According to a photodiode's simulation (drift-diffusion, with HSE06's gap and AMSET on r2SCAN's bands), quartz-type BAsO4 (P3121) (remark: for evenly absorbed light, since the calculation absorbs none) has a bandwidth (BW) as a photodiode of 3.23 GHz and a saturation current density J_sat of 970.9 A/cm².